Q: What does r2SCAN meta-GGA give for La3Co2Ga9 (Immm)?
A: The 4s orbital population per Ga atom (occupied states) is 1.0, the mean energy of the filled gallium 4s states measured from the Fermi level is -6.65 eV, the 4p orbital population per Ga atom (occupied states) is 2.1 and the mean energy of the filled gallium 4p states measured from the Fermi level is -3.14 eV.

Task: estimate the r2SCAN meta-GGA result for Ti6BTe2 (P-62m, hexagonal).
Answer: 5p orbital population per Te atom (occupied states) 4.4 and mean energy of the filled tellurium 5p states measured from the Fermi level -5.47 eV

Task: estimate the r2SCAN meta-GGA result for the manganese cobalt gallium silicide Mn4Co8GaSi3 (R-3m, rhombohedral).
Answer: 3d orbital population per Mn atom (occupied states) 5.8, mean energy of the filled manganese 3d states measured from the Fermi level -2.40 eV, 3d orbital population per Co atom (occupied states) 8.0, mean energy of the filled cobalt 3d states measured from the Fermi level -2.04 eV, 4s orbital population per Ga atom (occupied states) 1.2 and mean energy of the filled gallium 4s states measured from the Fermi level -7.74 eV

Task: estimate the r2SCAN+U result for alpha-PbNi(SeO3)2.
Answer: 6s orbital population per Pb atom (occupied states) 1.9, band center ε_6s − E_VBM of occupied Pb states -5.43 eV, 6p orbital population per Pb atom (occupied states) 0.9, band center ε_6p − E_VBM of occupied Pb states -3.22 eV, 3d orbital population per Ni atom (occupied states) 8.2 and band center ε_3d − E_VBM of occupied Ni states -2.39 eV

Q: What does r2SCAN meta-GGA give for the titanium gallium oxide Ti5Ga3O (P63/mcm, hexagonal)?
A: The 2p orbital population per O atom (occupied states) is 4.9 and the mean energy of the filled oxygen 2p states measured from the Fermi level is -6.75 eV.

Task: estimate the r2SCAN+U result for AgMo3O6(PO4)2 (P21/m, monoclinic).
Answer: 4d orbital population per Ag atom (occupied states) 9.9, band center ε_4d − E_VBM of occupied Ag states -1.12 eV, 4d orbital population per Mo atom (occupied states) 3.4, band center ε_4d − E_VBM of occupied Mo states -4.99 eV, 3p orbital population per P atom (occupied states) 1.0 and band center ε_3p − E_VBM of occupied P states -6.43 eV

Q: What does r2SCAN meta-GGA give for the lanthanum iridium oxide La2IrO6 (P21/c, monoclinic)?
A: The 2p orbital population per O atom (occupied states) is 4.7 and the band center ε_2p − E_VBM of occupied O states is -2.59 eV.

Q: What does r2SCAN meta-GGA give for Rb3KCu2F9 (P-3m1)?
A: The 4p orbital population per Rb atom (occupied states) is 6.0, the band center ε_4p − E_VBM of occupied Rb states is -8.90 eV, the 3p orbital population per K atom (occupied states) is 6.0, the band center ε_3p − E_VBM of occupied K states is -11.24 eV, the 3d orbital population per Cu atom (occupied states) is 8.9 and the band center ε_3d − E_VBM of occupied Cu states is -3.35 eV.

Q: What does r2SCAN meta-GGA give for HfTiCSe (P-3m1, trigonal)?
A: The 5d orbital population per Hf atom (occupied states) is 3.0, the 3d orbital population per Ti atom (occupied states) is 2.8, the mean energy of the filled titanium 3d states measured from the Fermi level is -2.77 eV, the 2p orbital population per C atom (occupied states) is 3.4, the mean energy of the filled carbon 2p states measured from the Fermi level is -3.71 eV and the 4p orbital population per Se atom (occupied states) is 4.6.

Q: What does r2SCAN meta-GGA give for Sr3W5N12 (Ia-3d)?
A: The 5d orbital population per W atom (occupied states) is 3.4, the band center ε_5d − E_VBM of occupied W states is -3.77 eV, the 2p orbital population per N atom (occupied states) is 4.2 and the band center ε_2p − E_VBM of occupied N states is -2.47 eV.

Task: estimate the r2SCAN meta-GGA result for Sc5Ga2Bi intermetallic (I4/mcm, tetragonal).
Answer: 3d orbital population per Sc atom (occupied states) 1.8, mean energy of the filled scandium 3d states measured from the Fermi level -1.43 eV, 4s orbital population per Ga atom (occupied states) 1.2, mean energy of the filled gallium 4s states measured from the Fermi level -6.49 eV, 4p orbital population per Ga atom (occupied states) 2.8 and mean energy of the filled gallium 4p states measured from the Fermi level -1.98 eV

Q: What does r2SCAN+rVV10 give for AuSb2As2 (C2/m, monoclinic)?
A: The 4s orbital population per As atom (occupied states) is 1.8, the mean energy of the filled arsenic 4s states measured from the Fermi level is -10.80 eV, the 4p orbital population per As atom (occupied states) is 3.5 and the mean energy of the filled arsenic 4p states measured from the Fermi level is -3.37 eV.

Q: What does r2SCAN meta-GGA give for the barium tin oxide Ba4Sn3O10 (I4/mmm, tetragonal)?
A: The 2p orbital population per O atom (occupied states) is 5.2 and the band center ε_2p − E_VBM of occupied O states is -1.53 eV.

Q: What does r2SCAN+rVV10 give for RbSH·H2O (Cmc21)?
A: The 4p orbital population per Rb atom (occupied states) is 6.0, the band center ε_4p − E_VBM of occupied Rb states is -9.73 eV, the 2p orbital population per O atom (occupied states) is 5.1, the band center ε_2p − E_VBM of occupied O states is -4.20 eV, the 1s orbital population per H atom (occupied states) is 0.5 and the band center ε_1s − E_VBM of occupied H states is -6.43 eV.

Task: estimate the r2SCAN meta-GGA result for NbFe2Pt8 intermetallic (C2/m, monoclinic).
Answer: 4d orbital population per Nb atom (occupied states) 4.1, mean energy of the filled niobium 4d states measured from the Fermi level -3.58 eV, 3d orbital population per Fe atom (occupied states) 6.4, mean energy of the filled iron 3d states measured from the Fermi level -3.88 eV, 5d orbital population per Pt atom (occupied states) 9.0 and mean energy of the filled platinum 5d states measured from the Fermi level -3.63 eV

Task: estimate the r2SCAN meta-GGA result for BaPdO3 (R-3m).
Answer: 5p orbital population per Ba atom (occupied states) 5.9, band center ε_5p − E_VBM of occupied Ba states -11.26 eV, 4d orbital population per Pd atom (occupied states) 7.9, band center ε_4d − E_VBM of occupied Pd states -4.19 eV, 2p orbital population per O atom (occupied states) 5.0 and band center ε_2p − E_VBM of occupied O states -2.79 eV

Task: estimate the r2SCAN meta-GGA result for the copper hafnium tin sulfide CuHfSnS4 (Imma, orthorhombic).
Answer: 3p orbital population per S atom (occupied states) 4.7 and mean energy of the filled sulfur 3p states measured from the Fermi level -4.04 eV

Task: estimate the r2SCAN+rVV10 result for Y8NTe4Se3 (R-3m, rhombohedral).
Answer: 4d orbital population per Y atom (occupied states) 2.0, mean energy of the filled yttrium 4d states measured from the Fermi level -3.10 eV, 2p orbital population per N atom (occupied states) 4.1, mean energy of the filled nitrogen 2p states measured from the Fermi level -4.10 eV, 5s orbital population per Te atom (occupied states) 1.6 and mean energy of the filled tellurium 5s states measured from the Fermi level -12.46 eV

Task: estimate the r2SCAN meta-GGA result for Y2Co2Ga intermetallic (Cmmm, orthorhombic).
Answer: 4d orbital population per Y atom (occupied states) 2.1, mean energy of the filled yttrium 4d states measured from the Fermi level -2.06 eV, 3d orbital population per Co atom (occupied states) 7.8, mean energy of the filled cobalt 3d states measured from the Fermi level -2.21 eV, 4s orbital population per Ga atom (occupied states) 1.3 and mean energy of the filled gallium 4s states measured from the Fermi level -6.19 eV

Q: What does r2SCAN meta-GGA give for Y5In2Bi (I4/mcm)?
A: The 4d orbital population per Y atom (occupied states) is 2.0, the mean energy of the filled yttrium 4d states measured from the Fermi level is -1.53 eV, the 5s orbital population per In atom (occupied states) is 1.2, the mean energy of the filled indium 5s states measured from the Fermi level is -5.74 eV, the 5p orbital population per In atom (occupied states) is 2.6 and the mean energy of the filled indium 5p states measured from the Fermi level is -1.70 eV.

Task: estimate the r2SCAN meta-GGA result for Sc4RuIn intermetallic (C2/c, monoclinic).
Answer: 5p orbital population per In atom (occupied states) 2.9 and mean energy of the filled indium 5p states measured from the Fermi level -1.85 eV

Q: What does r2SCAN meta-GGA give for Sc2HfZn3 (P-3m1)?
A: The 3d orbital population per Sc atom (occupied states) is 2.1, the mean energy of the filled scandium 3d states measured from the Fermi level is -1.59 eV, the 5d orbital population per Hf atom (occupied states) is 3.7, the mean energy of the filled hafnium 5d states measured from the Fermi level is -1.77 eV, the 3d orbital population per Zn atom (occupied states) is 9.9 and the mean energy of the filled zinc 3d states measured from the Fermi level is -7.25 eV.

Task: estimate the r2SCAN meta-GGA result for CuZn2Ga (Cmcm).
Answer: 3d orbital population per Cu atom (occupied states) 9.7, mean energy of the filled copper 3d states measured from the Fermi level -4.29 eV, 3d orbital population per Zn atom (occupied states) 10, mean energy of the filled zinc 3d states measured from the Fermi level -8.14 eV, 4s orbital population per Ga atom (occupied states) 1.5 and mean energy of the filled gallium 4s states measured from the Fermi level -7.13 eV

Q: What does r2SCAN+rVV10 give for the sodium silver osmium chloride Na2AgOsCl8 (P2/m, monoclinic)?
A: The 4d orbital population per Ag atom (occupied states) is 9.7, the band center ε_4d − E_VBM of occupied Ag states is -2.64 eV, the 5d orbital population per Os atom (occupied states) is 5.9, the band center ε_5d − E_VBM of occupied Os states is -4.29 eV, the 3p orbital population per Cl atom (occupied states) is 5.4 and the band center ε_3p − E_VBM of occupied Cl states is -3.03 eV.

Task: estimate the r2SCAN+U result for In2AlCrO6 (R3).
Answer: 5s orbital population per In atom (occupied states) 0.5, band center ε_5s − E_VBM of occupied In states -5.57 eV, 5p orbital population per In atom (occupied states) 0.7, band center ε_5p − E_VBM of occupied In states -3.98 eV, 3p orbital population per Al atom (occupied states) 0.6 and band center ε_3p − E_VBM of occupied Al states -4.54 eV

Task: estimate the r2SCAN+U result for Pu7AsCl12 (R-3).
Answer: 4p orbital population per As atom (occupied states) 3.7, mean energy of the filled arsenic 4p states measured from the Fermi level -2.97 eV, 3p orbital population per Cl atom (occupied states) 5.3 and mean energy of the filled chlorine 3p states measured from the Fermi level -5.82 eV

Q: What does r2SCAN+rVV10 give for Sr3AuSn3Bi2 intermetallic (P-62m, hexagonal)?
A: The 5d orbital population per Au atom (occupied states) is 9.7, the mean energy of the filled gold 5d states measured from the Fermi level is -4.96 eV, the 5s orbital population per Sn atom (occupied states) is 1.7, the mean energy of the filled tin 5s states measured from the Fermi level is -6.96 eV, the 5p orbital population per Sn atom (occupied states) is 2.9 and the mean energy of the filled tin 5p states measured from the Fermi level is -2.66 eV.

Task: estimate the r2SCAN meta-GGA result for Zr2NbPd9 (P4/mmm).
Answer: 4d orbital population per Zr atom (occupied states) 2.8, mean energy of the filled zirconium 4d states measured from the Fermi level -4.00 eV, 4d orbital population per Nb atom (occupied states) 4.0, mean energy of the filled niobium 4d states measured from the Fermi level -3.27 eV, 4d orbital population per Pd atom (occupied states) 9.2 and mean energy of the filled palladium 4d states measured from the Fermi level -4.07 eV

Task: estimate the r2SCAN meta-GGA result for Cr2TiS4 (C2/m).
Answer: 3d orbital population per Cr atom (occupied states) 4.7, mean energy of the filled chromium 3d states measured from the Fermi level -3.10 eV, 3d orbital population per Ti atom (occupied states) 2.8, mean energy of the filled titanium 3d states measured from the Fermi level -2.52 eV, 3p orbital population per S atom (occupied states) 4.7 and mean energy of the filled sulfur 3p states measured from the Fermi level -4.37 eV

Q: What does r2SCAN meta-GGA give for YZn5 intermetallic (P63/mmc, hexagonal)?
A: The 4d orbital population per Y atom (occupied states) is 2.9, the mean energy of the filled yttrium 4d states measured from the Fermi level is -2.10 eV, the 3d orbital population per Zn atom (occupied states) is 10 and the mean energy of the filled zinc 3d states measured from the Fermi level is -7.66 eV.

Task: estimate the r2SCAN+rVV10 result for ZnRu(NH3)4(NO)(OH)Cl4 (Cmc21, orthorhombic).
Answer: 3d orbital population per Zn atom (occupied states) 10, band center ε_3d − E_VBM of occupied Zn states -5.11 eV, 4d orbital population per Ru atom (occupied states) 6.2, band center ε_4d − E_VBM of occupied Ru states -1.98 eV, 2p orbital population per O atom (occupied states) 4.4 and band center ε_2p − E_VBM of occupied O states -4.27 eV

Q: What does r2SCAN meta-GGA give for Ba2SrZn9 (R-3m)?
A: The 5p orbital population per Ba atom (occupied states) is 6.0, the mean energy of the filled barium 5p states measured from the Fermi level is -14.12 eV, the 3d orbital population per Zn atom (occupied states) is 10 and the mean energy of the filled zinc 3d states measured from the Fermi level is -7.42 eV.